Calculated properties

| Crystal | Space group | Method | net spin moment [Bohr magnetons per atom] |
|---|---|---|---|
| CoTe$_2$ | Pbca | r2SCAN+rVV10 | 0.3 |